DFT results

Task: estimate the DFT-r2SCAN result for ZrIr7 (#225).
Answer: volume 15 Å³ per atom

Task: estimate the DFT-r2SCAN result for ZrNbAu2Ge4 (#99).
Answer: volume 18 Å³ per atom

Q: What does DFT-r2SCAN give for InGaSb (#194)?
A: The volume is 24 Å³ per atom.

Task: estimate the DFT-PBEsol result for Ti2Nb2B3 (#166).
Answer: volume 13 Å³ per atom

Q: What does DFT-r2SCAN give for RbScC2O6 (#148)?
A: The volume is 14 Å³ per atom.

Task: estimate the DFT-r2SCAN result for BaSrLaTaO6 (Cm) (-3% uniaxial strain along [001]).
Answer: volume 16 Å³ per atom

Task: estimate the SG4 result for Ca2RhZn3 (#166).
Answer: volume 18 Å³ per atom

Task: estimate the DFT-r2SCAN result for PbSi2Ge2O9 (#40).
Answer: volume 13 Å³ per atom

Task: estimate the DFT-r2SCAN result for Sc2TiZnO (P4/mmm).
Answer: volume 16 Å³ per atom

Q: What does DFT-r2SCAN give for AlInSSe2 (#9)?
A: The volume is 27 Å³ per atom.

Task: estimate the DFT-r2SCAN result for Fe3Ni7 (#12).
Answer: volume 11 Å³ per atom

Q: What does r2SCAN+D4 give for C6H4ClNO (P21) (at 1.5 GPa)?
A: The volume is 10 Å³ per atom.

Task: estimate the DFT-PBEsol result for Fe2InSi (#123).
Answer: volume 13 Å³ per atom

Q: What does DFT-PBEsol give for NaAgTa2N4 (#1)?
A: The volume is 15 Å³ per atom.

Task: estimate the r2SCAN+U result for LiVMoF6 (#163).
Answer: volume 12 Å³ per atom

Q: What does DFT-r2SCAN give for Sc10RuPd3 (#194)?
A: The volume is 21 Å³ per atom.

Q: What does DFT-r2SCAN give for V2CrRh5 (#55)?
A: The volume is 13 Å³ per atom.

Task: estimate the r2SCAN+rVV10 result for ordered HgTe0.5Se0.5 (#160).
Answer: volume 32 Å³ per atom

Task: estimate the DFT-r2SCAN result for NaGeSb (#186) (biaxially strained by +2% in the (0001) plane).
Answer: volume 29 Å³ per atom

Q: What does r2SCAN+U give for Fe5Nb(PO4)6 (#1)?
A: The volume is 12 Å³ per atom.

Task: estimate the DFT-r2SCAN result for K2InGaO4 (I-4).
Answer: volume 16 Å³ per atom

Task: estimate the r2SCAN+rVV10 result for HgAlICl4 (C2/m).
Answer: volume 36 Å³ per atom

Task: estimate the MS-B86bl result for MgYSiGe2 (#156).
Answer: volume 22 Å³ per atom

Q: What does DFT-r2SCAN give for AgIrPt4Al8 (#10)?
A: The volume is 16 Å³ per atom.

Q: What does r2SCAN+rVV10 give for La6CuSe5 (#12)?
A: The volume is 28 Å³ per atom.

Task: estimate the r2SCAN+rVV10 result for GeIrF8 (#13).
Answer: volume 12 Å³ per atom

Q: What does DFT-r2SCAN give for Tl2HfTe3O12 (#166)?
A: The volume is 15 Å³ per atom.

Task: estimate the DFT-r2SCAN result for HfZrTa4Mo2C6 (#6).
Answer: volume 12 Å³ per atom

Q: What does r2SCAN+rVV10 give for AcCuTe2 (R-3m)?
A: The volume is 44 Å³ per atom.

Task: estimate the r2SCAN+rVV10 result for GeSiN2S (#2).
Answer: volume 15 Å³ per atom

Q: What does DFT-r2SCAN give for GaAlNP (#156) (+4.5% strain applied along the [0001] axis)?
A: The volume is 16 Å³ per atom.

Task: estimate the DFT-PBEsol result for Hf3Si2 (P4/mbm) (-1% biaxial strain in the (001) plane).
Answer: volume 17 Å³ per atom